Calculated properties

formula & symmetry & method & result \\
\hline
tetragonal zirconium silicate (ZrSiO$_4$) & I4$_1$/amd, tetragonal & an optimally tuned hybrid (PBE-based, with a spin-orbit correction) & min. direct gap minus E$_g$ (optimally tuned hybrid DFT) 0.30 eV \\
rhombohedral MgMnN$_2$ & R-3m, rhombohedral & r2SCAN & noncollinear (NCL) energy gain ΔE vs. the lowest collinear (CL) state 1.5 meV per magnetic atom; stabilisation energy of non-collinear magnetic order at fixed crystal structure 3.1 meV per magnetic atom; energy gain of noncoplanar order over the lowest coplanar or collinear state 0.0 meV per magnetic atom; stabilisation energy of the lowest-energy order found (collinear or non-collinear) with respect to the candidate's own magnetic order 1.5 meV per magnetic atom; angle between the closest noncollinear magnetic moments 120 deg; net magnetization per magnetic atom after relaxation of the spin directions 0.00 μB \\
trigonal CsTl$_2$Bi$_2$Cl$_9$ & P-3m1, trigonal & r2SCAN shifted to the HSE06 gap with spin–orbit coupling & calculated excess of the optical onset over the energy gap 0.18 eV; direct absorption edge (α = 10 μm⁻¹) 3.03 eV; direct absorption coefficient at 589 nm 0.00 per μm; η$_{max}$ of an ideal 0.5 μm thick solar cell (direct transitions only) 7.4 % \\
tetragonal TaNbCrRu & P4mm, tetragonal & MACE-MPA-0 (machine-learned potential) & modulus of rigidity (Hill average) 92.97 GPa; Young's modulus E in the Hill approximation 248.1 GPa; elastic tensor component C$_{11}$ 426.1 GPa; elastic tensor component C$_{12}$ 160.2 GPa; elastic tensor component C$_{13}$ 164.0 GPa; elastic tensor component C$_{33}$ 420.5 GPa \\